DFT (r2SCAN) gives TiCu$_6$Zn$_5$ (Cmmm) an interband ε2 (3 eV) of 11 and an interband ε2 (5 eV) of 8.4.
DFT (r2SCAN) gives HfRh$_2$Sn$_2$ (Pmmn) an interband ε2 (3 eV) of 14 and an interband ε2 (5 eV) of 13.